According to r2SCAN+rVV10, SbOSe (space group C2) has an energy above the convex hull of 116 meV atom⁻¹, a cohesive energy Ec of 3.57 eV/atom, a density of 5.66 g/cm³ and a ΔHf (incl. SOC) of -0.781 eV/atom.
According to r2SCAN, orthorhombic Ag2 Ge1 S2 Se2 Zn1 (space group Fmm2) has a density of 5.181 g/cm³, a mean nearest-neighbor separation of 2.368 Å, an a-axis length of 7.629 Å, a lattice parameter b of 7.876 Å, a unit cell dimension c of 12.28 Å and a ⟨dNN⟩ (Ag site, 4-fold coordination) of 2.586 Å.
At the HSE06 level, monoclinic Ba1 Bi2 O24 Ru8 (space group Cm) shows a theoretical direct band gap of 1.97 eV.
According to r2SCAN+rVV10, tetragonal Ba2 N1 Rh1 Sb1 (space group P4/mmm) has a volume-normalized absorption cross section of a small nanosphere in water (400–700 nm) of 22 μm²/μm³ and a volume-normalized absorption cross section of a small nanosphere in water (700–1350 nm) of 5.1 μm²/μm³.